First-principles data

[r²SCAN] Pd16S7 (I-43m): middle principal plasma frequency normalised by the highest = 1, fraction of incident solar radiation absorbed by a flat surface = 49 %, daylight transmittance at a film thickness of 10 nm = 34 %, localised surface plasmon Q factor (−ε_1/ε_2) for 633 nm light = 0.00, R(633 nm) = 45 %, reflectance contrast between polarisations at 633 nm = 0 points